DFT results

monoclinic AlBiK in C2/c, no. 15; r2SCAN; volume of the unit cell 5477 Å³; number of formula units Z 52